DFT results

## HgGa4Sb4Te (R3m), temperature: 300
Boltzmann equation in PET-MAD, on a structure that the potential relaxed and DFT didn't results
MLIP-BTE ⟨κ_lat⟩ at 300 K: 4.49 W/(m K)
BTE-calculated κ_latt in the direction of easiest heat flow at 300 K (ML interatomic potential): 5.58 W/(m K)
MLIP-BTE phonon thermal conductivity at 300 K, minimised over all directions: 2.32 W/(m K)
ratio of κ_L along the most conductive direction to that along the least conductive at 300 K (Boltzmann transport, ML interatomic potential): 2.40
κ_L,avg (300 K, isotopically pure, BTE, MLIP): 4.55 W/(m K)
mean relative phonon linewidth at 300 K (BTE, machine-learning potential): 1.60 %